Simulation summary

GGA-PBE run on D03 triiron aluminide finished: volume of the unit cell = 190.9 Å³, number of atoms in the cell = 16
r2SCAN+U run on chromium niobate (space group Pbcn) finished: conventional cell volume = 254.4 Å³, number of formula units Z = 4
r2SCAN+rVV10 run on CdI2-type rhodium ditelluride finished: unit cell volume = 72.18 Å³, number of formula units Z = 1
r2SCAN+D3(BJ) run on PbMn2I6 (space group C2/m) finished: unit cell volume (Z = 2) = 668.0 Å³